- orthorhombic tantalum nickel boride TaNiB₂ (Pnma): r2SCAN mean Ta Bader volume 11.5 Å3, mean Ni Bader volume 10.1 Å3, mean B Bader volume 8.1 Å3
- tetragonal intermetallic Y₃Au₂ (P4/mbm): r2SCAN mean Y Bader volume 19.1 Å3, mean Au Bader volume 34.4 Å3
- monoclinic C₅H₆BrNO₄S (P2₁/c): r2SCAN+rVV10 mean C Bader volume 9.2 Å3, mean H Bader volume 5.7 Å3, mean O Bader volume 17.0 Å3, mean N Bader volume 6.5 Å3, mean S Bader volume 6.8 Å3, mean Br Bader volume 35.8 Å3
- tetragonal intermetallic Ta₂RhAu (P4/mmm): r2SCAN mean Ta Bader volume 14.3 Å3, mean Rh Bader volume 17.2 Å3, mean Au Bader volume 19.9 Å3
- tetragonal Pd₇P₂Te (I4/mmm): r2SCAN mean Pd Bader volume 16.2 Å3, mean P Bader volume 12.8 Å3, mean Te Bader volume 20.4 Å3
- SrSc2Te4 (Pnma): r2SCAN+rVV10 mean Sr Bader volume 20.3 Å3, mean Sc Bader volume 11.9 Å3, mean Te Bader volume 42.6 Å3
- Cu3Co3Te2O16 (P1): r2SCAN+U mean Cu Bader volume 7.9 Å3, mean Co Bader volume 6.9 Å3, mean Te Bader volume 9.0 Å3, mean O Bader volume 12.2 Å3
- Ti8Co2Bi (C2/m): r2SCAN mean Ti Bader volume 13.4 Å3, mean Co Bader volume 21.8 Å3, mean Bi Bader volume 32.6 Å3
- orthorhombic Am₂Se₂S (Cmcm): r2SCAN+rVV10 mean Am Bader volume 20.5 Å3, mean Se Bader volume 30.2 Å3, mean S Bader volume 26.7 Å3
- monoclinic Ag₂SbAsTe₄ (P2/m): r2SCAN+rVV10 mean Ag Bader volume 20.5 Å3, mean Sb Bader volume 24.6 Å3, mean As Bader volume 21.6 Å3, mean Te Bader volume 31.2 Å3
- Cs2CuPu3O12 (P-1): r2SCAN+U mean Cs Bader volume 38.8 Å3, mean Cu Bader volume 8.8 Å3, mean Pu Bader volume 13.6 Å3, mean O Bader volume 15.4 Å3
- Ca2PtSb (P21/m): r2SCAN+rVV10 mean Ca Bader volume 14.7 Å3, mean Pt Bader volume 36.0 Å3, mean Sb Bader volume 38.2 Å3